Calculated properties

Task: estimate the DFT-HSE06 result for gamma-selenium dioxide.
Answer: theoretical least direct gap 5.28 eV and theoretical band gap with spin-orbit coupling 5.10 eV

Q: What does GAM give for PtSn3S8 [R-3m, rhombohedral]?
A: The hole mass (harmonic mean over directions) is 1.567 m_e.

Task: estimate the r²SCAN+U result for Na3MoF7 [Cm].
Answer: magnetisation 0.16 T

Task: estimate the DFT-r2SCAN result for BaAg2Hg2O4 [P4/nbm, tetragonal].
Answer: energy above hull 0.0 meV/atom, cohesive energy 3.18 eV/atom, density 8.24 g/cm³ and formation energy with spin-orbit coupling -0.959 eV/atom

Q: What does DFT-r2SCAN give for Na2UO4 [Pbca]?
A: The energy above hull is 18 meV/atom, the cohesive energy is 5.51 eV/atom, the density is 5.75 g/cm³ and the formation energy with spin-orbit coupling is -2.831 eV/atom.
When Na2UO4 (phase not stated) is measured, the density is 5.51 g/cm³. When Na2UO4 (β) is measured, the formation enthalpy is -1884.6 kJ/mol (298.15 K, solution calorimetry).

Task: estimate the r²SCAN+U result for Eu2(CN2)Br2 [C2/m].
Answer: Curie temperature 9.1 K, mean field temperature 12 K, Curie Weiss temperature 12 K and magnon bandwidth 1.3 meV

Q: What does DFT-r2SCAN give for TiV4Ru5 [P4/mmm, tetragonal]?
A: The permittivity at 633 nm (ε1) is 11 and the permittivity at 633 nm (ε2) is 35.

Q: What does HLE17 give for the (11-20) surface of Al4N2PAs [P3m1] (3.5 Å film)?
A: The surface ionization energy is 6.8 eV.

Task: estimate the DFT-HSE06 result for CdZnO2 [Pmc21].
Answer: theoretical band gap 1.6 eV

Task: estimate the DFT-r2SCAN result for In4Sn5Bi [P4/mmm, tetragonal].
Answer: plasma frequency 8.14 eV, rms Fermi velocity 12.1 ×10⁵ m/s, resistivity times mean free path 9.57 ×10⁻¹⁶ Ω m², lowest plasma frequency 7.35 eV, highest plasma frequency 8.51 eV and resistivity times mean free path along best axis 8.48 ×10⁻¹⁶ Ω m²

Task: estimate the HSE03 result for γ-MoC [P-6m2].
Answer: lowest optical phonon at the zone centre (negative if imaginary) 536.5 cm⁻¹

Task: estimate the DFT-r2SCAN result for MgInCrS4 [Imma].
Answer: volume 21 Å³/atom